Computed values

At the DFT (r2SCAN) level, tetragonal Ba$_{2}$CaAg$_{3}$Sn$_{4}$ [P-4m2] shows a convex hull distance ΔE$_{hull}$ of 110 meV atom⁻¹, a cohesive energy of 3.24 eV atom⁻¹, a density of states at the Fermi level of 0.61 per eV per atom, an unrenormalized Sommerfeld coefficient γ$_{0}$ of 14.5 mJ/(mol K²), a D$_{calc}$ of 6.39 g cm⁻³ and a heat of formation with spin-orbit effects included of -0.460 eV atom⁻¹.
At the DFT (r2SCAN) level, rhombohedral CaIrO$_{3}$ [R-3] shows a convex hull distance ΔE$_{hull}$ of 110 meV atom⁻¹, a cohesive energy of 5.34 eV atom⁻¹, a density of states at the Fermi level of 0.08 per eV per atom, an unrenormalized Sommerfeld coefficient γ$_{0}$ of 0.95 mJ/(mol K²), a D$_{calc}$ of 7.37 g cm⁻³ and a heat of formation with spin-orbit effects included of -1.819 eV atom⁻¹.
According to r2SCAN+rVV10, amorphous Ge$_{9}$In$_{5}$Sb$_{23}$Se$_{63}$ (remark: a learned potential made the glass) has a vibrational entropy at 300 K of 5.20 k_B per atom and a ZPVE of 24.1 meV atom⁻¹.
According to DFT (r2SCAN), orthorhombic ScNb$_{3}$C$_{4}$ [Cmmm] has a convex hull distance ΔE$_{hull}$ of 0.0 meV atom⁻¹, a cohesive energy of 7.45 eV atom⁻¹, a density of states at the Fermi level of 0.29 per eV per atom, an unrenormalized Sommerfeld coefficient γ$_{0}$ of 5.52 mJ/(mol K²) and a D$_{calc}$ of 6.74 g cm⁻³.
According to DFT (r2SCAN), Y4Zn3Al [Pmmm] has a convex hull distance ΔE$_{hull}$ of 5 meV atom⁻¹, a cohesive energy of 3.47 eV atom⁻¹, a density of states at the Fermi level of 0.74 per eV per atom, an unrenormalized Sommerfeld coefficient γ$_{0}$ of 13.92 mJ/(mol K²) and a D$_{calc}$ of 5.25 g cm⁻³.
According to DFT (r2SCAN), orthorhombic MgFeB$_{4}$ [Pbam] has a convex hull distance ΔE$_{hull}$ of 0.0 meV atom⁻¹, a cohesive energy of 5.41 eV atom⁻¹, a density of states at the Fermi level of 0.015 per eV per atom, an unrenormalized Sommerfeld coefficient γ$_{0}$ of 0.24 mJ/(mol K²) and a D$_{calc}$ of 4.03 g cm⁻³.
At the PBEsol+DMFT level, monoclinic PtVMoSe$_{6}$ [Cm] shows an electronic specific-heat coefficient γ of 7.515 mJ/(mol K²).
At the PBEsol+DMFT level, trigonal NiCuAs$_{2}$ [P-3m1] shows an electronic specific-heat coefficient γ of 3.576 mJ/(mol K²).
According to DFT (r2SCAN), monoclinic Sr$_{6}$Zn$_{2}$N [P2$_{1}$/c] has a convex hull distance ΔE$_{hull}$ of 14 meV atom⁻¹, a cohesive energy of 2.36 eV atom⁻¹, a density of states at the Fermi level of 0.33 per eV per atom, an unrenormalized Sommerfeld coefficient γ$_{0}$ of 7.02 mJ/(mol K²) and a D$_{calc}$ of 3.51 g cm⁻³.
According to DFT (r2SCAN), KCu3S2 [C2/m] has a vibrational contribution to the entropy at 50 K of 33.0 J/(mol K), a vibrational contribution to the entropy at 100 K of 88.2 J/(mol K), a vibrational contribution to the entropy at 200 K of 170.4 J/(mol K), a vibrational contribution to the entropy at 298 K of 225.0 J/(mol K), a vibrational contribution to the entropy at 600 K of 326.4 J/(mol K) and a vibrational contribution to the entropy at 1000 K of 402.0 J/(mol K).
According to PBEsol+DMFT, orthorhombic NbB$_{4}$ [Immm] has an electronic specific-heat coefficient γ of 3.745 mJ/(mol K²).
According to PBEsol+DMFT, orthorhombic Co$_{4}$AlIn$_{2}$Ge [Pmmm] ((001)-plane biaxial strain: +4.5%) has an electronic specific-heat coefficient γ of 32.768 mJ/(mol K²).
At the DFT (r2SCAN) level, tetragonal HfRhAu$_{2}$ [P4/nmm] shows a convex hull distance ΔE$_{hull}$ of 0.0 meV atom⁻¹, a cohesive energy of 5.30 eV atom⁻¹, a density of states at the Fermi level of 0.45 per eV per atom, an unrenormalized Sommerfeld coefficient γ$_{0}$ of 4.28 mJ/(mol K²), a D$_{calc}$ of 16.44 g cm⁻³ and a heat of formation with spin-orbit effects included of -0.650 eV atom⁻¹.
According to DFT-PBEsol, In3GaN4 [P-43m] has an α$_{V}$/3 (300 K) of 4.060 ppm/K, a mode-averaged Grüneisen parameter at T = 300 K of 0.799, a molar heat capacity at constant pressure and 300 K of 154.32 J/(mol K) and an absolute entropy at 298.15 K of 170.72 J/(mol K).
According to a learned potential, harmonic, at constant volume, without any electrons' part, on a structure that the potential relaxed and DFT didn't, MgFe2O4 [Cmcm] has a harmonic vibrational heat capacity at T = 298 K using a machine-learning force field (MLFF) of 133.7 J/(mol K). As measured, MgFe2O4 (α, Fd-3m) has a heat capacity of 144 J/(mol K) (298 K).
At the DFT (r2SCAN) level, La2Pd4Pt2P [I4/mmm] shows a convex hull distance ΔE$_{hull}$ of 50 meV atom⁻¹, a cohesive energy of 5.27 eV atom⁻¹, a density of states at the Fermi level of 0.27 per eV per atom, an unrenormalized Sommerfeld coefficient γ$_{0}$ of 5.76 mJ/(mol K²), a D$_{calc}$ of 11.04 g cm⁻³ and a heat of formation with spin-orbit effects included of -0.914 eV atom⁻¹.
At the DFT (r2SCAN) level, trigonal ordered Ba$_{0.5}$Sr$_{0.5}$GaSi [P-3m1] shows a convex hull distance ΔE$_{hull}$ of 2 meV atom⁻¹, a cohesive energy of 3.70 eV atom⁻¹, a density of states at the Fermi level of 0.37 per eV per atom, an unrenormalized Sommerfeld coefficient γ$_{0}$ of 2.61 mJ/(mol K²) and a D$_{calc}$ of 4.60 g cm⁻³.
At the DFT (r2SCAN) level, tetragonal LaAu$_{2}$Ge$_{2}$ [P4/nmm] shows a convex hull distance ΔE$_{hull}$ of 0.0 meV atom⁻¹, a cohesive energy of 4.35 eV atom⁻¹, a density of states at the Fermi level of 0.31 per eV per atom, an unrenormalized Sommerfeld coefficient γ$_{0}$ of 3.60 mJ/(mol K²), a D$_{calc}$ of 10.69 g cm⁻³ and a heat of formation with spin-orbit effects included of -0.668 eV atom⁻¹.
At the DFT (r2SCAN) level, tetragonal SrMg$_{6}$In$_{2}$ [P4/mmm] shows a convex hull distance ΔE$_{hull}$ of 14 meV atom⁻¹, a cohesive energy of 2.07 eV atom⁻¹, a density of states at the Fermi level of 0.38 per eV per atom, an unrenormalized Sommerfeld coefficient γ$_{0}$ of 8.01 mJ/(mol K²) and a D$_{calc}$ of 3.31 g cm⁻³.
At the r2SCAN, harmonic level, trigonal SrAl$_{2}$Si$_{2}$O$_{8}$ [P-3c1] shows a r2SCAN first phonon gap ω$_{top}$/ω$_{bottom}$ (no gap = 1) of 1.02, an E$_{ZPE}$ (r2SCAN) of 91.6 meV atom⁻¹ and a S$_{vib}$(298 K, r2SCAN) of 205 J/(mol K).
At the r2SCAN+rVV10, harmonic, at constant volume level, SrPt2 [Fd-3m] shows a constant-volume heat capacity at 298 K (r2SCAN, harmonic approximation) of 72.6 J/(mol K).
According to DFT (r2SCAN), hexagonal Cr$_{4}$InGeN$_{2}$ [P-6m2] has a convex hull distance ΔE$_{hull}$ of 88 meV atom⁻¹, a cohesive energy of 4.07 eV atom⁻¹, a density of states at the Fermi level of 0.39 per eV per atom, an unrenormalized Sommerfeld coefficient γ$_{0}$ of 7.36 mJ/(mol K²) and a D$_{calc}$ of 6.89 g cm⁻³.
At the r2SCAN, harmonic, at constant volume level, trigonal Sc$_{3}$GeN$_{2}$ [P-3m1] shows a constant-volume heat capacity at 298 K (r2SCAN, harmonic approximation) of 121.2 J/(mol K).
At the DFT (r2SCAN) level, CrN [P-6m2] shows a convex hull distance ΔE$_{hull}$ of 333 meV atom⁻¹, a cohesive energy of 4.67 eV atom⁻¹, a density of states at the Fermi level of 0.37 per eV per atom, an unrenormalized Sommerfeld coefficient γ$_{0}$ of 1.72 mJ/(mol K²) and a D$_{calc}$ of 6.46 g cm⁻³. Measurements on CrN (fcc, Fm-3m) find a density of 6.12 g/cm³. Measurements on CrN (rock-salt, Fm-3m) find a cohesive energy of 5.15 eV per atom.
At the r2SCAN+rVV10 level, amorphous C-H (40 at.% H, balance C, density 2.391 g/cm³) (remark: a learned potential made the glass; the glass is under strong stress) shows a vibrational entropy at 300 K of 0.422 k_B per atom and a ZPVE of 237 meV atom⁻¹.
According to r2SCAN+rVV10, tetragonal La$_{8}$GeSb$_{5}$ [I-4] has a convex hull distance ΔE$_{hull}$ of 9 meV atom⁻¹, a cohesive energy of 4.98 eV atom⁻¹, a density of states at the Fermi level of 1.09 per eV per atom, an unrenormalized Sommerfeld coefficient γ$_{0}$ of 36.1 mJ/(mol K²), a D$_{calc}$ of 6.67 g cm⁻³ and a heat of formation with spin-orbit effects included of -1.277 eV atom⁻¹.
At the DFT (r2SCAN) level, orthorhombic Sr$_{2}$Ca$_{3}$Mg$_{3}$ [Immm] shows a convex hull distance ΔE$_{hull}$ of 85 meV atom⁻¹, a cohesive energy of 1.86 eV atom⁻¹, a density of states at the Fermi level of 0.73 per eV per atom, an unrenormalized Sommerfeld coefficient γ$_{0}$ of 13.84 mJ/(mol K²) and a D$_{calc}$ of 2.06 g cm⁻³.
According to r2SCAN+rVV10, amorphous Ta$_{0.85}$Al$_{0.15}$O$_{2.35}$ (remark: a learned potential made the glass) has a vibrational entropy at 300 K of 2.37 k_B per atom and a ZPVE of 74.1 meV atom⁻¹.
At the DFT (r2SCAN) level, orthorhombic Y$_{6}$ScMg$_{5}$ [Immm] shows a convex hull distance ΔE$_{hull}$ of 32 meV atom⁻¹, a cohesive energy of 3.17 eV atom⁻¹, a density of states at the Fermi level of 1.11 per eV per atom, an unrenormalized Sommerfeld coefficient γ$_{0}$ of 31.4 mJ/(mol K²) and a D$_{calc}$ of 3.45 g cm⁻³.
At the r2SCAN+rVV10 level, monoclinic ordered Sr$_{0.5}$Ca$_{0.5}$YSe$_{2}$ [P2/m] shows a convex hull distance ΔE$_{hull}$ of 28 meV atom⁻¹, a cohesive energy of 5.13 eV atom⁻¹, a density of states at the Fermi level of 0.37 per eV per atom, an unrenormalized Sommerfeld coefficient γ$_{0}$ of 3.52 mJ/(mol K²) and a D$_{calc}$ of 5.06 g cm⁻³.
According to DFT (r2SCAN), hexagonal SrCo$_{2}$Ga$_{9}$ [P6/mmm] has a convex hull distance ΔE$_{hull}$ of 4 meV atom⁻¹, a cohesive energy of 3.38 eV atom⁻¹, a density of states at the Fermi level of 0.13 per eV per atom, an unrenormalized Sommerfeld coefficient γ$_{0}$ of 3.7 mJ/(mol K²) and a D$_{calc}$ of 6.75 g cm⁻³.
According to DFT (r2SCAN), rhombohedral HfTi$_{4}$S$_{8}$ [R-3m] has a convex hull distance ΔE$_{hull}$ of 36 meV atom⁻¹, a cohesive energy of 5.39 eV atom⁻¹, a density of states at the Fermi level of 0.49 per eV per atom, an unrenormalized Sommerfeld coefficient γ$_{0}$ of 15.2 mJ/(mol K²), a D$_{calc}$ of 4.27 g cm⁻³ and a heat of formation with spin-orbit effects included of -1.641 eV atom⁻¹.